Crystal & Symmetry & Method & Result \\
\hline
Tl$_{2}$HfSe$_{3}$ & No. 11 & r²SCAN+rVV10 & lowest optical phonon frequency 29 cm⁻¹; maximum phonon frequency ω$_{max}$ at Γ (with NAC) 217 cm⁻¹; Tl vibrational wavenumber (in phase with its own images) 50 cm⁻¹ \\
AlBN2 & P3m1 & GLLB-SC & electron effective mass m* 0.49 m_e \\